When K2Cu5Te5 (space group No. 63) (face: (0 1 0)) is calculated with r²SCAN+rVV10, the surface energy γ of the (010) face with its energetically favored termination is 0.25 J m-2.